Calculated properties

- La4Al2O9 (space group P21/c), (11-1) surface: DFT-r2SCAN surface ionisation energy 4.8 eV